First-principles data

Within GGA-PBEsol, LiInO2 [I4_1/amd, #141] is found to have a unit cell volume (Z = 4) of 174.5 Å³.

BaCa2Sn2O7 [Cmc2_1, #36] was studied in r²SCAN, where its cell volume V equals 665.8 Å³, its number of formula units Z equals 4 and its volume per atom equals 13.87 Å³.